First-principles data

Calculations on Zr$_6$OsPd$_2$ in P-62m with PBEsol yield a cell volume V (9 atoms) of 176.6 Å³ and a volume per atom of 19.62 Å³.
Calculations on Ti3Cr4As7 in R-3m with r2SCAN yield a cell volume V (hexagonal axes) of 722.4 Å³, a number of formula units Z of 3 and a volume per atom of 17.20 Å³.